First-principles data

BaInSiH (No. 156) was studied in mTASK, where its me* equals 0.28 m_0.

Within r2SCAN, Li2ZnGe (No. 216) is found to have a me* of 0.41 m_0.

K2CrTe3O12 (No. 12) was studied in r2SCAN, where its me* equals 1.70 m_0.

C9H8O4S (No. 2) was studied in r2SCAN+rVV10, where its me* equals 3.40 m_0.

C26H32Cl2N4NiO2 (No. 2) was studied in r2SCAN+rVV10, where its me* equals 28.00 m_0.

Within r2SCAN+U, Y2MgNiO6 (R-3) is found to have a me* of 2.90 m_0.

NaSnBr3 (No. 1) was studied in r2SCAN+rVV10, where its me* equals 0.55 m_0.

Rb2CdF2I2 (I4/mmm) was studied in r2SCAN+D3(BJ), where its me* equals 0.42 m_0.

Cd4BeTe5 (I-4) was studied in r2SCAN+rVV10, where its me* equals 0.13 m_0.

SrMgAsH (No. 156) was studied in revTPSS (remark: doubtful), where its me* equals 0.32 m_0.

Within r2SCAN, MgZn4S3Te2 (No. 44) is found to have a me* of 0.19 m_0.

Within r2SCAN, CsRu(PO4)2 (No. 148) is found to have a me* of 2.60 m_0.